Simulation summary

Fe2CoSi (Immm, orthorhombic) | r2SCAN+SOC | orbital magnetic moment of cobalt with spins along c: 0.038 μ_B | orbital moment μL of Co for b-axis magnetisation: 0.055 μ_B
Cu(IO3)2 (P21/m) | r2SCAN+SOC | orbital moment of Cu with magnetisation in the [0.87 0 1] direction: 0.031 μ_B | orbital moment μL of Cu for b-axis magnetisation: 0.049 μ_B
Mo2FeB2 (Immm, orthorhombic) | r2SCAN+SOC | m_orb(Fe) for M ∥ a: 0.062 μ_B
Ir2CoGa (Fm-3m, cubic) | r2SCAN+SOC | m_orb(Ir) for M ∥ a: 0.021 μ_B | m_orb(Co) for M ∥ a: 0.089 μ_B